DFT results

compound	symmetry	functional	result
Ba3Al2Si2H4	R-3m	r²SCAN+rVV10	mass per unit volume 3.79 g cm⁻³; formation energy ΔEcp relative to the most competing phases 31 meV per atom; E_coh 3.57 eV/atom
Sr₃Cu₂(CN₂)N₂	P4̄m2	r2SCAN	enthalpy of formation -0.7 eV/atom
Li2BeH4	I-42d	PBE	enthalpy of formation -0.3 eV/atom
Ca₂NCl	R3̄m	an optimally tuned hybrid	calculated electronic band gap 3.9 eV